DFT results

According to PET-OMAD-S (machine-learned potential), In5P4As (space group I-4m2) has a lowest q = 0 optical phonon frequency ν_opt (minus sign if imaginary) of 48.15 1/cm, a mean linear expansion coefficient α at room temperature of 3.328 ×10⁻⁶ K⁻¹, a Grüneisen γ(300 K) of 0.429, an isobaric heat capacity at room temperature of 229.0 J/(mol K) and a 298.15 K entropy of 342.8 J/(mol K).